Compound  Space group  Case  Functional  Result
InBi/Cd₂SeTe(001) metal-semiconductor junction  -  -  DFT-r2SCAN  interface energy 0.18 J/m²
tetragonal Pb₂RuTaO₆  P4/mmm  -  rMS-RPBEl  volume 13.2 Å³ per atom
In2Pb  C2/m  -  DFT-r2SCAN  lowest optical phonon at the zone centre (negative if imaginary) 29.04 cm⁻¹
trigonal InGa₂AsSb₂  P3m1  (101̄0) in-plane biaxial strain of -4.5%  DFT-HSE06  lowest optical phonon at the zone centre (negative if imaginary) 29.78 cm⁻¹
KBa2ReN4  P21  -  DFT-r2SCAN  electrons per atom (filled shells, K 3p) 6.0; band centre from the valence band top (filled shells, K 3p) -13.56 eV; electrons per atom (filled shells, Ba 5p) 5.9; band centre from the valence band top (filled shells, Ba 5p) -11.70 eV; electrons per atom (filled shells, Re 5d) 4.5; band centre from the valence band top (filled shells, Re 5d) -3.65 eV
SnCuEr₃S₇  P6₃  erbium antisite on the copper site, in the growth that favours it most  r²SCAN with HSE06 band edges  formation energy with Fermi level at valence band top (charge +2) -0.61 eV; formation energy with Fermi level at valence band top (charge 0) 3.19 eV
trigonal AlGeSiTe  P3̄m1  -  DD-r²SCANH with spin-orbit coupling  calculated band gap 1.29 eV
La2PdZnO6  R-3  neutral La vacancy, 30-atom cell  DFT-HSE06  mean outward shift of the defect site's first shell of neighbours 0.125 Å; largest shift of a host atom 0.186 Å